Calculated properties

PBE+U predicts that ABW-type CsFeO4Si has a unit cell volume of 508.5 Å³ and a number of formula units Z of 4. r2SCAN gives SrZn5 (space group F-43m) a unit cell volume of 448.0 Å³, a number of formula units Z of 4 and a volume per atom of 18.67 Å³.